Simulation summary

We ran AMSET without the carriers' screening of phonons (r²SCAN's bands fitted to HSE06's, with spin-orbit coupling) on galenobismutite (Bi2PbS4) and found that its μp at 600 K from AMSET is 12 cm² V⁻¹ s⁻¹, its AMSET-calculated p-type power factor maximized over carrier concentration at 600 K is 4.5 μW/(cm K²), its S (AMSET, p = 10¹⁹ cm⁻³, T = 600 K) is 350 uV/K, its figure of merit zT at 600 K and optimal hole doping, using an assumed value of κl is 0.24, its AMSET-calculated p-type mobility at 600 K along the axis with the second-highest mobility is 10 cm² V⁻¹ s⁻¹ and its Fröhlich scattering rate for holes in the pristine material at 600 K is 245.1 per ps.